Compound & Symmetry & Method & Result \\
\hline
Cs$_{4}$RbKBi$_{2}$ & P$\bar{6}$2m & r²SCAN & volume of the conventional unit cell 1317 Å³; number of formula units Z 3 \\
CaAgCd & Pnma & r²SCAN & volume of the conventional unit cell (Z = 4) 289.9 Å³ \\
L12 ScPt3 & Pm-3m & GGA-PBEsol & volume of the conventional unit cell (4 atoms) 61.83 Å³; volume per atom 15.46 Å³ \\
LaRhZnIn$_{3}$ & Pmma & r²SCAN & volume of the conventional unit cell 264.2 Å³; number of atoms in the cell 12 \\
TiV5 & Cmmm & r²SCAN & volume of the conventional unit cell (12 atoms) 166.5 Å³; volume per atom 13.88 Å³ \\
PtGe$_{2}$ & Fm$\bar{3}$m & rMS-RPBEl & volume of the conventional unit cell 217.0 Å³; number of formula units Z 4; volume per atom 18.08 Å³ \\
ordered Cd$_{0.0625}$Zn$_{0.9375}$O & Cm & r2SCANh & volume of the conventional unit cell (64 atoms) 766.7 Å³ \\
YAlTeO$_{6}$ & P$\bar{3}$1c & r²SCAN & volume of the conventional unit cell 212.9 Å³; number of formula units Z 2 \\
YNbN$_{2}$ & P6$_{3}$/mmc & r²SCAN & volume of the conventional unit cell 97.44 Å³; number of atoms in the cell 8 \\
La$_{2}$Pd$_{4}$Ge$_{3}$As & P$\bar{4}$m2 & r²SCAN & volume of the conventional unit cell (10 atoms) 196.0 Å³ \\
inverse perovskite Sc$_{3}$AlN & - & PET-OMat-S (machine-learned potential) & volume of the conventional unit cell (5 atoms) 86.27 Å³ \\
Ti$_{2}$CO & R$\bar{3}$m & r²SCAN & volume of the conventional unit cell (hexagonal axes) 119.9 Å³; number of atoms in the cell 12; volume per atom 9.990 Å³ \\
Ta$_{2}$VN$_{3}$ & Amm2 & SevenNet-0 (machine-learned potential) & volume of the conventional unit cell (12 atoms) 125.0 Å³ \\
Ca$_{2}$HfZrO$_{6}$ & Fm$\bar{3}$m & GGA-PBE & volume of the conventional unit cell 561.6 Å³; number of atoms in the cell 40 \\
MgCuSn$_{2}$H$_{6}$ & Amm2 & GGA-PBE & volume of the conventional unit cell (20 atoms) 284.1 Å³ \\
Ba$_{2}$BiInSe$_{5}$ & Cmc2$_{1}$ & vdW-DF2 & volume of the conventional unit cell 1225 Å³; number of atoms in the cell 36; volume per atom 34.02 Å³ \\